crystal	symmetry	system	measured	method	coefficient of the T-linear term in the electronic heat capacity [mJ/(mol K²)]
FeCoGaGe	No. 129	1/1 SL	-	PBEsol+DMFT	6.444
ScRhGa	Pnma	-	-	PBEsol+DMFT	5.178
CrSbBi	No. 12	-	-	PBEsol+DMFT	6.855
rock-salt TiC	No. 225	uniaxial strain ∥ [110]: +1%	unstrained TiC (B1 (NaCl type), Fm-3m): Sommerfeld coefficient = 0.51 mJ/(mol K²)	PBEsol+DMFT	0.694
Ta5V2	No. 166	-	-	PBEsol+DMFT	27.720
HoTiGe	P4/nmm	(100) surface, 4.0 Å film	-	PBEsol+DMFT	23.988
CoPtSe4	No. 12	-	-	PBEsol+DMFT	5.712
HfVTe4	No. 164	2/2 SL	-	PBEsol+DMFT	36.144
BaCoSi	No. 129	-	-	PBEsol+DMFT	6.225
Mo2AlC MAX phase	No. 194	-	-	PBEsol+DMFT	4.888
ScHfRhZn	No. 99	-	-	PBEsol+DMFT	7.360
PtRhAl2	No. 119	-	-	PBEsol+DMFT	4.028
rutile VO2	-	-	-	PBEsol+DMFT	21.348
Nb5Fe	P4/mmm	-0.8% biaxial strain in the (001) plane	-	PBEsol+DMFT	19.926
CoNiP	No. 129	-1.5% biaxial strain parallel to (100)	-	PBEsol+DMFT	1.437
MoWIrNi	No. 69	-	-	PBEsol+DMFT	7.604